Calculated properties

Y$_2$Ni$_3$ZnSn$_4$ in P$\bar{4}$m2
functional: r2SCAN
Fermi-level density of states g(E$_F$) in the presence of SOC: 0.36 per eV per atom

Ca2Ir4Ga3Al in P-4m2
functional: r2SCAN
Fermi-level density of states g(E$_F$) in the presence of SOC: 0.34 per eV per atom

Co2Pt in I41/amd
functional: r2SCAN
Fermi-level density of states g(E$_F$) in the presence of SOC: 0.85 per eV per atom
E$_{coh}$ (SOC): 4.89 eV/atom

NaFeVTe3 in P21/m
functional: r2SCAN
Fermi-level density of states g(E$_F$) in the presence of SOC: 0.32 per eV per atom